DFT results

Y2O2BrI (space group P4mm) by HSE06+D3 (remark: without LO-TO splitting) → top optical phonon 537 cm-1
CuGa₂AsSe₂ (space group I4̄m2), chlorine replacing selenium (ClSe), substitution level 1/10 by MACE-MPA-0 (machine-learned potential) → substitution energy 0.00 eV
Ba2AgSi3 (space group Fmmm) by r2SCAN → energy of formation -0.52 eV/atom
Au2MoS4 (space group P21/m) by r2SCAN+rVV10 → density 7.10 g/cm³, energy above competing phases 53 meV/atom, cohesive energy 4.13 eV/atom
Ni₇Si₃ (space group C2/m) by r2SCAN → interband ε2 (3 eV) 9.9, interband ε2 (5 eV) 7.9
La₂MgO₄ (space group I4/mmm) by HSE06 → calculated least direct gap 3.97 eV, calculated band gap with spin-orbit coupling 3.81 eV
Co₂ZrGe₄O₁₂ (space group P4/nbm) by HSE06 → calculated band gap 4.09 eV
K2FeSe2O6 (space group R-3m) by OFR2 → net moment 0.36 μB/atom
Ba₃BiTe₂O₉ (space group P3̄m1) by r2SCAN → field gradient Vzz (Bi) 10.2 ×10²¹ V/m², field gradient's asymmetry (Bi) 0.00, quadrupole coupling size (Bi) 104 MHz, highest NQR line (Bi) 17.4 MHz, field gradient Vzz (Te) -5.12 ×10²¹ V/m², field gradient's asymmetry (Te) 0.00
YScW₂C₃ (space group Cm) by r2SCAN → electrons per atom (filled shells, Y 4d) 2.1, electrons per atom (filled shells, Sc 3d) 1.8, band centre from the Fermi level (filled shells, Sc 3d) -2.59 eV, electrons per atom (filled shells, W 5d) 4.7, band centre from the Fermi level (filled shells, W 5d) -3.45 eV, electrons per atom (filled shells, C 2p) 3.3
α-cobalt diiodide (space group P3̄m1) by r2SCAN+U+rVV10 → energy of formation -0.28 eV/atom; vs measured: formation enthalpy -89 kJ/mol (CdI2 type)
Ta6Ru5Pd (space group Immm) by r2SCAN → wavelength (dip in reflectance) 740 nm, reflectance (dip in reflectance) 52 %
HfRuIrTl (space group F-43m) by mBEEF → energy of formation -0.33 eV/atom
ZrTiCoIr (space group F4̄3m) by r2SCAN → wavelength (dip in reflectance) 670 nm, reflectance (dip in reflectance) 42 %
γ-tellurium(IV) oxide (space group P2₁2₁2₁), iron replacing tellurium (FeTe) by HSE06 → transition level above valence band (+1/0) 0.34 eV, transition level below conduction band (+1/0) 3.91 eV, transition level above valence band (0/-1) 0.57 eV, transition level below conduction band (0/-1) 3.67 eV, transition level above valence band (-1/-2) 2.77 eV, transition level below conduction band (-1/-2) 1.48 eV
YMoO₃ (space group Pnma), (100) surface by r2SCAN+U → surface energy 1.65 J/m2